We ran rev-vdW-DF2 on HgIBr (space group Pmmn) and found that its total magnetic moment per formula unit is 0.00 μB.
We ran PBE+D3(BJ) on hexagonal CrVS4 (space group P-6m2, hexagonal) and found that its magnetic moment is 0.65 μB/formula unit.
We ran PBEsol+SOC on tetragonal Fe2IrAl3 (space group P4/mmm, tetragonal) (remark: other calculations of this phase find no net moment) and found that its magnetic moment per formula unit is 1.16 μB.
When triclinic Co4Ni7Ir (space group P-1, triclinic) is calculated with DFT-r2SCAN, the total spin moment is 13.26 μB per formula unit.
When C40 VSi2 (space group P6422) is calculated with HSE06+D3, the magnetic moment per formula unit is 0.38 μB.
We ran DFT-r2SCAN on monoclinic Ca3Si8P14 (space group P2_1/c, monoclinic) and found that its total spin moment is 0.00 μB/formula unit.
When Ba2Os2Cu4P5 (space group I4/mmm) is calculated with DFT-PBEsol, the total magnetic moment is 0.00 μB per formula unit.
We ran DFT-r2SCAN on tetragonal Zr2As3Se (space group P4/nmm, tetragonal) and found that its net moment per formula unit is 0.00 μB.